Calculated properties

DFT (LDA) run on HfPdSi [F-43m] finished: calculated energy gap = 0.8 eV
DFT-r2SCAN run on FeCuAl2 [I4/mmm] finished: volume = 13 Å3/atom